Calculated properties

Calculations on Ca2Zn16Al in R3m with r2SCAN (remark: metallic, and in good metals electrons carry most of the heat) yield a Pugh's ratio B/G of 1.53, a longitudinal sound velocity of 4.86 km s⁻¹, a sound velocity vT (shear mode) of 2.87 km s⁻¹, a mean sound velocity vm of 3.18 km s⁻¹, a Debye temp. of 377 K and a κph,min of 0.93 W/(m K). Calculations on Ca3LaMg4 in P4/mmm with r2SCAN (remark: metallic, and in good metals electrons carry most of the heat) yield a Pugh's ratio B/G of 1.85, a longitudinal sound velocity of 4.54 km s⁻¹, a sound velocity vT (shear mode) of 2.54 km s⁻¹, a mean sound velocity vm of 2.83 km s⁻¹, a Debye temp. of 267 K and a κph,min of 0.54 W/(m K).